Calculated properties

At the GGA-PBEsol level, Ir3InAl2 (P4/mmm) shows a unit cell volume of 86.73 Å³ and a number of atoms in the cell of 6.
According to MACE-MPA-0 (machine-learned potential), Ca2Zn3Al (Cm) has a unit cell volume (Z = 2) of 259.4 Å³.
At the HSE06 hybrid DFT level, TcAs4 (P-1) shows a unit cell volume of 190.8 Å³ and a number of atoms in the cell of 10.
At the MACE-MPA-0 (machine-learned potential) level, cubic pyrochlore bismuth pyrotitanate shows a unit cell volume of 1122 Å³ and a number of formula units Z of 8.
At the PET-MAD-S 1.6 (machine-learned potential) level, YScAl4N6 (Cm) shows a unit cell volume (24 atoms) of 240.7 Å³ and a volume per atom of 10.03 Å³.
According to AM05, Ag4SnSb (P4/mmm) has a unit cell volume of 116.6 Å³ and a number of formula units Z of 1.
According to rev-vdW-DF2, ErCuS2 (P3m1) has a unit cell volume of 79.00 Å³, a number of formula units Z of 1 and a volume per atom of 19.75 Å³.
According to r2SCAN meta-GGA, Lu3Ag2Zn2 (I4/mmm) has a unit cell volume of 285.9 Å³, a number of formula units Z of 2 and a volume per atom of 20.42 Å³.
According to GGA-PBEsol, zirconium germanate (P2_1/c) has a unit cell volume of 132.0 Å³ and a number of formula units Z of 2.
At the r2SCAN meta-GGA level, NaAgPbSnCl6 (R3) shows a unit cell volume (hexagonal axes) of 847.3 Å³ and a number of formula units Z of 3.
At the rev-vdW-DF2 level, VHfTaS6 (R3) shows a unit cell volume (hexagonal axes, 27 atoms) of 529.5 Å³ and a volume per atom of 19.61 Å³.
According to r2SCAN meta-GGA, NiRhAs (P4/nmm) has a unit cell volume of 78.48 Å³, a number of formula units Z of 2 and a volume per atom of 13.08 Å³.
According to GGA-PBEsol, BaSrScSbO6 (F-43m) has a unit cell volume (40 atoms) of 535.1 Å³.
At the r2SCAN meta-GGA level, Al4N3P (P3m1) shows a unit cell volume (8 atoms) of 99.78 Å³.
At the r2SCAN+rVV10 level, Cs2FeGaS4 (C2) shows a unit cell volume of 477.1 Å³ and a number of atoms in the cell of 16.
According to GGA-PBE, Hf2ZrTaO8 (C222) has a unit cell volume of 337.7 Å³ and a number of atoms in the cell of 24.